{"formula": "Ge1 O4 Sr2", "sg": "Ama2, no. 40", "xc": "PET-MAD-S 1.6+D3(BJ) (machine-learned potential)", "unit cell volume [Å³]": 427.4, "number of formula units Z": 4, "volume per atom [Å³]": 15.26}
{"formula": "Ga1 Hf1 Nb1 Ti1", "sg": "P4mm, no. 99", "xc": "r²SCAN+SOC", "unit cell volume (Z = 1) [Å³]": 71.41}
{"formula": "Ge5 Si1 Ti6", "sg": "C2, no. 5", "xc": "SevenNet-l3i5 (machine-learned potential)", "unit-cell volume (Z = 2) [Å³]": 383.6}
{"formula": "Al2 Cu1 Pt1", "sg": "Fm-3m, no. 225", "xc": "r²SCAN", "unit cell volume [Å³]": 218.8, "number of formula units Z": 4, "volume per atom [Å³]": 13.67}
{"formula": "Ni1 Ru1", "sg": "R-3m, no. 166", "xc": "MACE-MPA-0 (machine-learned potential)", "cell volume V (hexagonal axes, Z = 3) [Å³]": 75.55}
{"formula": "Ag2 O3 Te1", "sg": "Pma2, no. 28", "xc": "r²SCAN+D3(BJ)", "unit cell volume [Å³]": 174.6, "number of atoms in the cell": 12, "volume per atom [Å³]": 14.55}
{"formula": "Hf1 Mg1 O3", "sg": "R-3, no. 148", "xc": "MACE-MPA-0 (machine-learned potential)", "unit cell volume (hexagonal axes) [Å³]": 354.3, "number of atoms in the cell": 30}
{"formula": "LuGaTe3", "sg": "Cmc21", "xc": "BEEF-vdW", "cell volume (Z = 4) [Å³]": 719.2, "volume per atom [Å³]": 35.96}
{"formula": "GaAl3N2As2", "sg": "Cmm2", "xc": "GGA-PBEsol", "unit cell volume (16 atoms) [Å³]": 252.8}
{"formula": "Cd3HgS4", "sg": "Cm", "xc": "SevenNet-l3i5 (machine-learned potential)", "unit cell volume (16 atoms) [Å³]": 423.6}
{"formula": "In1 Te3 V1", "sg": "R-3m, no. 166", "xc": "r²SCAN+rVV10", "cell volume (hexagonal axes) [Å³]": 949.8, "number of atoms in the cell": 30, "volume per atom [Å³]": 31.66}
{"formula": "Ba2 In1 Se5 Y1", "sg": "Cmc21, no. 36", "xc": "GGA-PBE", "unit cell volume [Å³]": 1108, "number of atoms in the cell": 36}
{"formula": "Br6 Fe1 K2 Na1", "sg": "Fm-3m, no. 225", "xc": "GGA-PBEsol", "remark": "not the ground state", "cell volume (40 atoms) [Å³]": 1213, "volume per atom [Å³]": 30.34}
{"formula": "B4 Sc1 Ta1", "sg": "Immm, no. 71", "xc": "r²SCAN", "volume of the conventional unit cell [Å³]": 112.3, "number of atoms in the cell": 12}
{"formula": "Ga1 O3 Sc1", "sg": "R32, no. 155", "xc": "PBEsol+D3(BJ)", "cell volume V (hexagonal axes, Z = 6) [Å³]": 314.0}
{"formula": "H1 Na4 Sb1", "sg": "Cmc21, no. 36", "xc": "r²SCAN", "unit cell volume [Å³]": 553.0, "number of formula units Z": 4}
{"formula": "B2 Ca1 O6 Ti1", "sg": "R-3, no. 148", "xc": "r²SCAN", "unit cell volume (hexagonal axes, Z = 3) [Å³]": 313.5, "volume per atom [Å³]": 10.45}
{"formula": "Cr1 Fe1 O7 V1", "sg": "R3, no. 146", "xc": "r²SCAN+U", "cell volume (hexagonal axes) [Å³]": 488.4, "number of formula units Z": 3}
{"formula": "Li1 N1 Sr1", "sg": "P42/mmc, no. 131", "xc": "GGA-PBE", "conventional cell volume [Å³]": 109.3, "number of formula units Z": 2}
{"formula": "MgSnN2", "sg": "R3m", "xc": "MACE-MPA-0 (machine-learned potential)", "unit cell volume (hexagonal axes, 12 atoms) [Å³]": 175.4}
{"formula": "F6 Hf1 In1 Na1", "sg": "P312, no. 149", "xc": "LDA", "remark": "doubtful: it relaxed to a cell whose proportions differ from the given one's by over 8%", "cell volume [Å³]": 144.3, "number of formula units Z": 1, "volume per atom [Å³]": 16.03}
{"formula": "MnZn3", "sg": "P4/mmm", "xc": "PET-OMat-S (machine-learned potential)", "remark": "doubtful", "unit cell volume (4 atoms) [Å³]": 51.74}
{"formula": "orthorhombic ZnSnN2", "sg": "Pna21, no. 33", "xc": "r²SCAN", "cell volume (Z = 4) [Å³]": 215.5}
{"formula": "As1 Be2 Sb3 Si1 Sn1", "sg": "P1, no. 1", "xc": "HSE06", "conventional cell volume [Å³]": 196.5, "number of formula units Z": 1, "volume per atom [Å³]": 24.56}